[r²SCAN] orthorhombic WO₃ [#19] (remark: without LO-TO splitting): highest Γ-point phonon frequency = 1072 cm⁻¹
[MACE-MPA-0 (machine-learned potential)] tetragonal V₇Cr [#139] (remark: without LO-TO splitting): highest Γ-point phonon frequency = 294 cm⁻¹
[PET-OMat-S (machine-learned potential)] antiperovskite Co₄N, uniaxial strain ε = +2% along [111] (remark: without LO-TO splitting): highest Γ-point phonon frequency = 623 cm⁻¹
[HSE06] LaPt2Ga2 [P4/nmm] (remark: without LO-TO splitting): highest Γ-point phonon frequency = 221 cm⁻¹
[rVV10] Ge2LaNbO6 [R3] (remark: without LO-TO splitting): highest Γ-point phonon frequency = 687 cm⁻¹
[SevenNet-0 (machine-learned potential)] hexagonal Lu₃O₈ [#189] (remark: without LO-TO splitting): highest Γ-point phonon frequency = 821 cm⁻¹
[HSE06] orthorhombic Li₃VSe₂Te₂ [#35], with the lattice vectors of Li₃NbSe₂Te₂ (remark: without LO-TO splitting): highest Γ-point phonon frequency = 416 cm⁻¹
[r²SCAN] orthorhombic Sr₂ScAlO₅ [#46] (remark: without LO-TO splitting): highest Γ-point phonon frequency = 811 cm⁻¹
[PBEsol] cubic MgYPdAu [#216] (remark: without LO-TO splitting): highest Γ-point phonon frequency = 226 cm⁻¹
[r2SCAN+U+rVV10] V2O3(OH)2 [C2/m] (remark: without LO-TO splitting): highest Γ-point phonon frequency = 2923 cm⁻¹
[PET-OMAD-S (machine-learned potential)] cubic Y₂PtCd [#225] (remark: without LO-TO splitting): highest Γ-point phonon frequency = 170 cm⁻¹
[r²SCAN] tetragonal K₄UO₂(PO₄)₂ [#137] (remark: without LO-TO splitting): highest Γ-point phonon frequency = 1120 cm⁻¹
[r2SCAN+rVV10] monoclinic CrNb₂S₆ [#12] (remark: without LO-TO splitting): highest Γ-point phonon frequency = 403 cm⁻¹
[PBEsol] tetragonal AuPd₂In [#139] (remark: without LO-TO splitting): highest Γ-point phonon frequency = 186 cm⁻¹
[PBEsol] rhombohedral ordered In₀.₇₅Ga₀.₂₅P₀.₇₅Sb₀.₂₅ [#160] (remark: without LO-TO splitting): highest Γ-point phonon frequency = 346 cm⁻¹
[r²SCAN] cubic MgMn₃Te₄ [#215] (remark: not the ground state; without LO-TO splitting): highest Γ-point phonon frequency = 240 cm⁻¹
[HSE12s] tetragonal NaBiF₄ [#141], with the lattice vectors of AgBiF₄ (remark: without LO-TO splitting): highest Γ-point phonon frequency = 426 cm⁻¹
[r²SCAN] Zn2InPN4 [Pmn21] (remark: without LO-TO splitting): highest Γ-point phonon frequency = 897 cm⁻¹
[r²SCAN] monoclinic K₂Na₂SiO₄ [#12] (remark: without LO-TO splitting): highest Γ-point phonon frequency = 684 cm⁻¹
[PBEsol] CdYSn2 [P4/mmm] (remark: without LO-TO splitting): highest Γ-point phonon frequency = 174 cm⁻¹
[r²SCAN] monoclinic AgZn₃F₈ [#8] (remark: has imaginary modes; without LO-TO splitting): highest Γ-point phonon frequency = 526 cm⁻¹
[r²SCAN] rhombohedral YSc(BO₃)₂ [#148] (remark: without LO-TO splitting): highest Γ-point phonon frequency = 1241 cm⁻¹
[r²SCAN] ZrNF [R-3m] (remark: without LO-TO splitting): highest Γ-point phonon frequency = 617 cm⁻¹
[r2SCAN+U] orthorhombic Mn₂TaO₅ [#63] (remark: has imaginary modes; without LO-TO splitting): highest Γ-point phonon frequency = 821 cm⁻¹
[EAM (force field)] tetragonal Ni₂PtPd [#123] (remark: without LO-TO splitting): highest Γ-point phonon frequency = 258 cm⁻¹
[r²SCAN] monoclinic CaPO₃ [#14] (remark: without LO-TO splitting): highest Γ-point phonon frequency = 1124 cm⁻¹
[HSE06] orthorhombic SrCa₂SSe₂ [#71], (001) in-plane biaxial strain of -3.6% (remark: without LO-TO splitting): highest Γ-point phonon frequency = 268 cm⁻¹
[HSE03] tetragonal Y₃IrNi₂ [#123] (remark: without LO-TO splitting): highest Γ-point phonon frequency = 182 cm⁻¹
[AM05] cubic YPd₂Sn [#225], at 2.5 gigapascals (remark: without LO-TO splitting): highest Γ-point phonon frequency = 182 cm⁻¹
[PBEsol] cubic ordered CsSr₀.₅Ca₀.₅Cl₃ [#225] (remark: without LO-TO splitting): highest Γ-point phonon frequency = 270 cm⁻¹
[r2SCAN+D3(BJ)-ATM] Rb4OBrI [I4mm], on the lattice of K4OBrI (remark: without LO-TO splitting): highest Γ-point phonon frequency = 290 cm⁻¹
[r2SCAN+rVV10] ottemannite Sn₂S₃ (remark: without LO-TO splitting): highest Γ-point phonon frequency = 323 cm⁻¹